Formula; Space group; Theory; Result; measured
gold(II) sulfate (AuSO4); C2/c; r2SCAN meta-GGA; "convex hull distance ΔE_hull 68 meV/atom; crystal binding energy relative to isolated atoms 3.81 eV/atom; density ρ 5.65 g/cc; formation energy per atom including spin-orbit coupling -0.855 eV/atom"; -
Na2Y2HfS6; C2/m; r2SCAN meta-GGA; "convex hull distance ΔE_hull 11 meV/atom; crystal binding energy relative to isolated atoms 5.18 eV/atom; density ρ 3.78 g/cc; formation energy per atom including spin-orbit coupling -2.042 eV/atom"; -
BiNaRbCs; P63mc; r2SCAN+rVV10; "convex hull distance ΔE_hull 10 meV/atom; crystal binding energy relative to isolated atoms 1.83 eV/atom; density ρ 4.19 g/cc; formation energy per atom including spin-orbit coupling -0.506 eV/atom"; -
Pb2K6O5; P-1; r2SCAN meta-GGA; "convex hull distance ΔE_hull 0.0 meV/atom; crystal binding energy relative to isolated atoms 3.31 eV/atom; density ρ 4.09 g/cc; formation energy per atom including spin-orbit coupling -1.370 eV/atom"; -
NpK3Rb2S6; C2/m; r2SCAN+rVV10; "convex hull distance ΔE_hull 137 meV/atom; crystal binding energy relative to isolated atoms 3.62 eV/atom; density ρ 3.32 g/cc; formation energy per atom including spin-orbit coupling -1.325 eV/atom"; -
wurtzite-stannite Cu2CdGeS4; Pmn21; r2SCAN meta-GGA; "convex hull distance ΔE_hull 0.0 meV/atom; crystal binding energy relative to isolated atoms 3.59 eV/atom; density ρ 4.62 g/cc"; density 4.6 g/cm³ (orthorhombic, calculated from X-ray cell)
C5H10CuO6; P21; r2SCAN+rVV10; "convex hull distance ΔE_hull 119 meV/atom; crystal binding energy relative to isolated atoms 4.48 eV/atom; density ρ 2.12 g/cc"; -
Ta7Bi9Sr3SiO36; P1; r2SCAN meta-GGA; "convex hull distance ΔE_hull 32 meV/atom; crystal binding energy relative to isolated atoms 5.83 eV/atom; density ρ 8.81 g/cc; formation energy per atom including spin-orbit coupling -2.387 eV/atom"; -
Ag4BrClF2; Pmmn; r2SCAN meta-GGA; "convex hull distance ΔE_hull 40 meV/atom; crystal binding energy relative to isolated atoms 2.80 eV/atom; density ρ 5.88 g/cc"; -
Rb2Hg(CN)4; Fd-3m; r2SCAN+rVV10; "convex hull distance ΔE_hull 289 meV/atom; crystal binding energy relative to isolated atoms 4.77 eV/atom; density ρ 2.81 g/cc; formation energy per atom including spin-orbit coupling -0.009 eV/atom"; Rb2Hg(CN)4 (α, R-3c): density 2.881 g/cm³
ScCuKF6; C2; r2SCAN+U; "convex hull distance ΔE_hull 48 meV/atom; density ρ 3.02 g/cc"; -
Eu2SeAt2; R-3m; r2SCAN+rVV10; "convex hull distance ΔE_hull 21 meV/atom; density ρ 7.04 g/cc; formation energy per atom including spin-orbit coupling -1.784 eV/atom"; -